Simulation summary

| Crystal | Symmetry | Functional | Result |
|---|---|---|---|
| PdNi2P | Cmcm | r²SCAN | main component V_zz of the EFG tensor at Ni -3.00 ×10²¹ V/m²; Ni-site field-gradient asymmetry parameter 0.10; Ni quadrupolar coupling constant C_Q (absolute value) 11.7 MHz; highest nuclear quadrupole resonance frequency of nickel 5.88 MHz; main component V_zz of the EFG tensor at P -2.19 ×10²¹ V/m²; P-site field-gradient asymmetry parameter 0.91 |
| ScSrTlBr6 | P-31c | r2SCAN+rVV10 | main component V_zz of the EFG tensor at Tl 1.37 ×10²¹ V/m²; Tl-site field-gradient asymmetry parameter 0.00; main component V_zz of the EFG tensor at Sr 2.35 ×10²¹ V/m²; Sr-site field-gradient asymmetry parameter 0.00; Sr quadrupolar coupling constant C_Q (absolute value) 17.4 MHz; highest nuclear quadrupole resonance frequency of strontium 2.89 MHz |
| C8H6EuNO8 | P-1 | r2SCAN+rVV10 | main component V_zz of the EFG tensor at N 4.72 ×10²¹ V/m²; N-site field-gradient asymmetry parameter 0.18; N quadrupolar coupling constant C_Q (absolute value) 2.33 MHz; highest nuclear quadrupole resonance frequency of nitrogen 1.85 MHz |
| Cu5Mg7Ca | Imm2 | r²SCAN | main component V_zz of the EFG tensor at Ca 0.21 ×10²¹ V/m²; Ca-site field-gradient asymmetry parameter 0.31; Ca quadrupolar coupling constant C_Q (absolute value) 0.205 MHz; highest nuclear quadrupole resonance frequency of calcium 0.044 MHz |
| TiY3Rb3Se8 | R-3m | r2SCAN+rVV10 | main component V_zz of the EFG tensor at Rb -6.23 ×10²¹ V/m²; Rb-site field-gradient asymmetry parameter 0.24; Rb quadrupolar coupling constant C_Q (absolute value) 20.1 MHz; highest nuclear quadrupole resonance frequency of rubidium 10.1 MHz; main component V_zz of the EFG tensor at Y 2.34 ×10²¹ V/m²; Y-site field-gradient asymmetry parameter 0.31 |
| TlRb4Br6 | P4/mnc | r2SCAN+rVV10 | main component V_zz of the EFG tensor at Rb -1.82 ×10²¹ V/m²; Rb-site field-gradient asymmetry parameter 0.27; Rb quadrupolar coupling constant C_Q (absolute value) 5.87 MHz; highest nuclear quadrupole resonance frequency of rubidium 2.97 MHz; main component V_zz of the EFG tensor at Tl -21.8 ×10²¹ V/m²; Tl-site field-gradient asymmetry parameter 0.00 |
| Al2ScBa3O8 | C2/m | r²SCAN | main component V_zz of the EFG tensor at Sc 2.57 ×10²¹ V/m²; Sc-site field-gradient asymmetry parameter 0.75; Sc quadrupolar coupling constant C_Q (absolute value) 13.7 MHz; highest nuclear quadrupole resonance frequency of scandium 2.76 MHz; main component V_zz of the EFG tensor at Al -0.58 ×10²¹ V/m²; Al-site field-gradient asymmetry parameter 0.19 |
| AuCoY2 | P4/mmm | r²SCAN | main component V_zz of the EFG tensor at Y 0.65 ×10²¹ V/m²; Y-site field-gradient asymmetry parameter 0.00; Co-site field-gradient asymmetry parameter 0.00 |
| NbTiGe | I4/mmm | r²SCAN | main component V_zz of the EFG tensor at Ti -4.33 ×10²¹ V/m²; Ti-site field-gradient asymmetry parameter 0.00; Ti quadrupolar coupling constant C_Q (absolute value) 25.9 MHz; highest nuclear quadrupole resonance frequency of titanium 5.54 MHz; main component V_zz of the EFG tensor at Nb -2.80 ×10²¹ V/m²; Nb-site field-gradient asymmetry parameter 0.66 |
| Al5GaBa5 | P-6m2 | r²SCAN | main component V_zz of the EFG tensor at Ga -2.70 ×10²¹ V/m²; Ga-site field-gradient asymmetry parameter 0.00; Ga quadrupolar coupling constant C_Q (absolute value) 11.1 MHz; highest nuclear quadrupole resonance frequency of gallium 5.57 MHz |
| BaLaAuTeS2 | Cmcm | r2SCAN+rVV10 | main component V_zz of the EFG tensor at Ba -4.19 ×10²¹ V/m²; Ba-site field-gradient asymmetry parameter 0.41; Ba quadrupolar coupling constant C_Q (absolute value) 23.9 MHz; highest nuclear quadrupole resonance frequency of barium 12.3 MHz; La-site field-gradient asymmetry parameter 0.99 |
| MoO3 | Cmcm | r2SCAN+rVV10 | main component V_zz of the EFG tensor at Mo -9.94 ×10²¹ V/m²; Mo-site field-gradient asymmetry parameter 0.93; Mo quadrupolar coupling constant C_Q (absolute value) 5.29 MHz; highest nuclear quadrupole resonance frequency of molybdenum 1.42 MHz |
| ReCaLi3N3 | R-3 | r²SCAN | main component V_zz of the EFG tensor at N -2.15 ×10²¹ V/m²; N-site field-gradient asymmetry parameter 0.77; N quadrupolar coupling constant C_Q (absolute value) 1.06 MHz; highest nuclear quadrupole resonance frequency of nitrogen 1.00 MHz |
| Y2IrCuC | P4/mmm | r²SCAN | main component V_zz of the EFG tensor at Y -14.8 ×10²¹ V/m²; Y-site field-gradient asymmetry parameter 0.58; main component V_zz of the EFG tensor at Cu -0.84 ×10²¹ V/m²; Cu-site field-gradient asymmetry parameter 0.00; Cu quadrupolar coupling constant C_Q (absolute value) 4.47 MHz; highest nuclear quadrupole resonance frequency of copper 2.24 MHz |
| Au2Pd5Y | I4/mmm | r²SCAN | main component V_zz of the EFG tensor at Y 0.60 ×10²¹ V/m²; Y-site field-gradient asymmetry parameter 0.00 |
| MnCuF6 | P-1 | r2SCAN+U | main component V_zz of the EFG tensor at Cu 30.7 ×10²¹ V/m²; Cu-site field-gradient asymmetry parameter 0.03; Cu quadrupolar coupling constant C_Q (absolute value) 163 MHz; highest nuclear quadrupole resonance frequency of copper 81.6 MHz; main component V_zz of the EFG tensor at Mn 3.79 ×10²¹ V/m²; Mn-site field-gradient asymmetry parameter 0.07 |
| AgNiY3 | C2/m | r²SCAN | main component V_zz of the EFG tensor at Ni 6.22 ×10²¹ V/m²; Ni-site field-gradient asymmetry parameter 0.34; Ni quadrupolar coupling constant C_Q (absolute value) 24.4 MHz; highest nuclear quadrupole resonance frequency of nickel 12.4 MHz; main component V_zz of the EFG tensor at Ag 4.54 ×10²¹ V/m²; Ag-site field-gradient asymmetry parameter 0.71 |
| SrHfZrIr2 | I-4m2 | r²SCAN | main component V_zz of the EFG tensor at Sr 3.80 ×10²¹ V/m²; Sr-site field-gradient asymmetry parameter 0.00; Sr quadrupolar coupling constant C_Q (absolute value) 28.1 MHz; highest nuclear quadrupole resonance frequency of strontium 4.68 MHz; Hf-site field-gradient asymmetry parameter 0.00 |
| ZnSc2VO6 | P1 | r2SCAN+U | main component V_zz of the EFG tensor at Zn 6.16 ×10²¹ V/m²; Zn-site field-gradient asymmetry parameter 0.04; Zn quadrupolar coupling constant C_Q (absolute value) 18.2 MHz; highest nuclear quadrupole resonance frequency of zinc 5.45 MHz; main component V_zz of the EFG tensor at V 6.27 ×10²¹ V/m²; V-site field-gradient asymmetry parameter 0.24 |
| CaIrZnSn | C2/m | r²SCAN | main component V_zz of the EFG tensor at Ca -3.68 ×10²¹ V/m²; Ca-site field-gradient asymmetry parameter 0.79; Ca quadrupolar coupling constant C_Q (absolute value) 3.63 MHz; highest nuclear quadrupole resonance frequency of calcium 0.725 MHz; main component V_zz of the EFG tensor at Zn 8.83 ×10²¹ V/m²; Zn-site field-gradient asymmetry parameter 0.05 |
| Gd2BaSe4 | Pnma | r2SCAN+rVV10 | main component V_zz of the EFG tensor at Ba 1.97 ×10²¹ V/m²; Ba-site field-gradient asymmetry parameter 0.83; Ba quadrupolar coupling constant C_Q (absolute value) 11.2 MHz; highest nuclear quadrupole resonance frequency of barium 6.23 MHz |
| ZrMg3 | P4/nmm | r²SCAN | main component V_zz of the EFG tensor at Zr -1.50 ×10²¹ V/m²; Zr-site field-gradient asymmetry parameter 0.00; Zr quadrupolar coupling constant C_Q (absolute value) 6.40 MHz; highest nuclear quadrupole resonance frequency of zirconium 1.92 MHz |
| In3Zn | P4/mmm | r²SCAN | main component V_zz of the EFG tensor at Zn -0.73 ×10²¹ V/m²; Zn-site field-gradient asymmetry parameter 0.00; Zn quadrupolar coupling constant C_Q (absolute value) 2.16 MHz; highest nuclear quadrupole resonance frequency of zinc 0.647 MHz |
| Fr2LiVS4 | Fddd | r2SCAN+rVV10 | main component V_zz of the EFG tensor at V 0.34 ×10²¹ V/m²; V-site field-gradient asymmetry parameter 0.47; V quadrupolar coupling constant C_Q (absolute value) 0.421 MHz; highest nuclear quadrupole resonance frequency of vanadium 0.088 MHz; main component V_zz of the EFG tensor at S 1.40 ×10²¹ V/m²; S-site field-gradient asymmetry parameter 0.09 |